DFT results

Task: estimate the MS-B86bl result for BaTa2Se2S4 (Cm) (at 1 GPa).
Answer: electron effective mass m* 1.04 m₀

Q: What does DFT (PBEsol) give for Ca2AlTaO6 (Fm-3m)?
A: The electron effective mass m* is 0.73 m₀.